formula  space group  method  result
NaVN2  R-3m, no. 166  DFT-r2SCAN  unit cell volume (hexagonal axes, 12 atoms) 121.9 Å³
LiYbTe2  R-3m, no. 166  DFT-r2SCAN  unit cell volume (hexagonal axes) 334.9 Å³; number of atoms in the cell 12